When Hf₄Co₂NiPt (space group Pm) (at 20 gigapascals) is calculated with HSE06, the density of states within about 0.2 eV of the Fermi energy is 0.438 states/eV per atom. We ran PBEsol on YIrGe (110) (space group Pnma) (film thickness 7.2 Å) and found that its density of states within about 0.2 eV of the Fermi energy is 0.764 states/eV per atom. We ran TPSS on NiF3 (space group R-3c) (on the lattice of PdF3) and found that its density of states within about 0.2 eV of the Fermi energy is 0.185 states/eV per atom and its largest single-site spin moment (m_max) is 0.903 Bohr magnetons. We ran HSE03 on the (111) surface of ZrCd3 (space group Pm-3m) (10.0 Å film) (remark: doubtful) and found that its density of states within about 0.2 eV of the Fermi energy is 0.694 states/eV per atom. When Ni₃Ag₂Cu₂ (space group C2/m) is calculated with SOGGA, the density of states within about 0.2 eV of the Fermi energy is 0.853 states/eV per atom, the spin polarization near the Fermi level is -48.77 % and the largest single-site spin moment (m_max) is 0.414 Bohr magnetons. When UMn₂Ge₂ (space group I4/mmm) is calculated with AM05, the density of states within about 0.2 eV of the Fermi energy is 1.686 states/eV per atom, the spin polarization near the Fermi level is 61.17 % and the largest single-site spin moment (m_max) is 1.887 Bohr magnetons. When SrCrF₆ (space group R3̄m) is calculated with PBEsol, the density of states within about 0.2 eV of the Fermi energy is 0.862 states/eV per atom, the spin polarization near the Fermi level is 100 % and the largest single-site spin moment (m_max) is 1.603 Bohr magnetons. When Sc2SiAl (space group Pmma) is calculated with AM05, the density of states within about 0.2 eV of the Fermi energy is 0.792 states/eV per atom.